Computed values

AlRu2Y2 [Cmce]
functional: DFT (r2SCAN)
total spin moment: 0.00 μB/formula unit